Within r2SCAN+rVV10, Cl4 F2 K2 Pa1 in C2/m, monoclinic is found to have a calculated least direct gap of 1.25 eV and a calculated band gap with spin-orbit coupling of 1.02 eV.

Mg3Ir3Ga2B in P-62m was studied in r2SCAN, where its bulk modulus equals 152 GPa.

Within PBEsol, Au1 Eu1 in Cmcm, orthorhombic is found to have a longest distance from Au to its first shell of neighbours of 3.167 Å.

Cd1 Mn2 O6 Zr1 in R3, rhombohedral was studied in r2SCAN, where its magnetic moment equals 0.80 μB per atom.

Within r2SCAN+rVV10, Cu1 Ga1 O1 S1 in P21/c, monoclinic is found to have a density of 4.58 g/cm³, an energy above competing phases of 114 meV/atom and a cohesive energy of 4.35 eV/atom.

Fe1 Mn1 V2 in Fm-3m, cubic was studied in r2SCAN, where its site moments (V) equals -1.86 μB, its site moments (Mn) equals 2.89 μB and its site moments (Fe) equals 2.70 μB.

Within r2SCAN, Rh1 Sc2 Si3 in Cm, monoclinic is found to have a states at the Fermi level per eV per atom of its element (Sc 3d) of 0.87, a states at the Fermi level per eV per atom of its element (Rh 4d) of 0.44 and a states at the Fermi level per eV per atom of its element (Si 3p) of 0.28.

O5 Sb2 in Fdd2, orthorhombic was studied in r2SCAN (remark: doubtful: two programs disagree under PBEsol), where its lattice constant c equals 4.907 Å.

C10H12Sb2O4 in P-1, triclinic was studied in TASK, where its electron effective mass equals 1.57 electron masses.

O on F's site in GaF3 in R-3c (in the growth that favours it most) was studied in r2SCAN with HSE06 band edges, where its formation energy with Fermi level at valence band top (charge +1) equals -0.12 eV, its formation energy with Fermi level at valence band top (charge 0) equals 1.86 eV and its formation energy with Fermi level at valence band top (charge -1) equals 6.60 eV.

Within HSE06, Ba1 Cl2 Ga2 Ge2 Mg3 O10 in C2, monoclinic is found to have a volume of 13.8 Å³ per atom.

Within r2SCAN, Ca1 In2 Sn6 in C2/m, monoclinic is found to have a mean Bader basin volume (Ca) of 15.3 Å³, a mean Bader basin volume (In) of 27.2 Å³ and a mean Bader basin volume (Sn) of 29.5 Å³.

Ga1 Hf4 V3 in Pmmm, orthorhombic was studied in MACE-MPA-0 (machine-learned potential), where its shear modulus (Hill average) equals 44.29 GPa, its Young's modulus (Hill average) equals 116.4 GPa, its Poisson's ratio (Hill average) equals 0.314, its longitudinal speed of sound in a polycrystal equals 3.889 km/s, its transverse speed of sound in a polycrystal equals 2.025 km/s and its elastic Debye temperature equals 257.4 K.

Within r2SCAN, Ag1 Ge1 I1 O6 in P-31c, trigonal is found to have a quadrupole coupling size (O) of 8.32 MHz and a highest NQR line (O) of 2.28 MHz.

Within r2SCAN + SOC, As2 Ba1 Ca1 in P-6m2, hexagonal (remark: The undoped crystal's own electrons and holes change the coefficient by 10 μV/K or more up to 10¹⁸ per cm³ at 300 K, up to 10¹⁹ at 600 K and up to 10²⁰ at 900 K, and the second set's often at heavier doping and lower temperature too. Those values, of which some even have their sign reversed, hang on the gap, and on giving electrons and holes the same relaxation time. r2SCAN usually makes a gap too narrow. HSE06 gives these bands a gap of 0.44 eV) is found to have a undoped conductivity over relaxation time (a, 300 K) of 0.039 ×10¹⁸ per Ω m s, a undoped conductivity over relaxation time (a, 600 K) of 0.41 ×10¹⁸ per Ω m s, a undoped conductivity over relaxation time (a, 900 K) of 1.2 ×10¹⁸ per Ω m s, a undoped conductivity over relaxation time (c, 300 K) of 0.18 ×10¹⁸ per Ω m s, a undoped conductivity over relaxation time (c, 600 K) of 2.0 ×10¹⁸ per Ω m s and a undoped conductivity over relaxation time (c, 900 K) of 6.1 ×10¹⁸ per Ω m s.

the LaSi/ZnTe(001) contact was studied in r2SCAN, where its interface energy equals -0.89 J/m².

Within PET-MAD-S 1.6 (machine-learned potential), Ge3 Pt1 Sr1 in I4mm, tetragonal (remark: without LO-TO splitting) is found to have a highest zone-center phonon of 216 cm⁻¹.

Li4 S4 Sn1 in Pnma, orthorhombic was studied in r2SCAN, where its hole Frohlich coupling equals 3.02, its hole polaron binding equals 114 meV, its hole polaron mass equals 2.2 m_e and its mean longitudinal polar phonon equals 36 meV.

ZrCo7 in Fm-3m was studied in PBEsol, where its formation energy equals 0.03 eV per atom.

Br8 Co2 K1 Pd1 in P-1, triclinic was studied in HSE06, where its calculated band gap equals 1.03 eV.

ν-SmBO3 was studied in r2SCAN, where its electron mass (at 10° from c) equals 2.0 m_e, its electron mass (at 32° from b) equals 2.8 m_e and its electron mass (at 32° from the normal to the bc plane) equals 4.4 m_e.

Within HSE06 + SOC, electrons in CaSnTeO6 in P312 is found to have a Seebeck coefficient at 300 K (doping 1e+18 per cm³) of -383 μV/K, a Seebeck coefficient at 300 K (doping 1e+19 per cm³) of -194 μV/K and a Seebeck coefficient at 300 K (doping 1e+20 per cm³) of -60 μV/K.

F4 Pt1 in P2/c, monoclinic was studied in r2SCAN+rVV10, where its electrons per atom (filled shells, Pt 5d) equals 7.4, its band centre from the valence band top (filled shells, Pt 5d) equals -3.64 eV, its electrons per atom (filled shells, F 2p) equals 5.5 and its band centre from the valence band top (filled shells, F 2p) equals -3.89 eV.

Within r2SCAN + SOC, Zn2Ge2As3P in C2 (remark: The undoped crystal's own electrons and holes change the coefficient by 10 μV/K or more up to 10¹⁸ per cm³ at 900 K, and the second set's often at heavier doping and lower temperature too. Those values hang on the gap, and on giving electrons and holes the same relaxation time. r2SCAN usually makes a gap too narrow. HSE06 gives these bands a gap of 1.30 eV) is found to have a undoped Seebeck coefficient with scattering by density of states (600 K) of -677 μV/K and a undoped Seebeck coefficient with scattering by density of states (900 K) of -427 μV/K.